Calculations on hole transport in orthorhombic Se2Si (space group #72) with r2SCAN with spin–orbit coupling yield a highest power factor over relaxation time (300 K) of 11 ×10¹⁰ W/(m K² s), a highest power factor over relaxation time (600 K) of 24 ×10¹⁰ W/(m K² s) and a highest power factor over relaxation time (900 K) of 32 ×10¹⁰ W/(m K² s).